Calculated properties

compound; space group; functional; largest local d moment surviving at long times in the paramagnet [μB]; largest instantaneous d-shell magnetic moment [μB]; quasi-particle mass in units of the bare band mass
LuVCo4; F-43m; PBEsol+DMFT; 0.819; 2.171; 1.599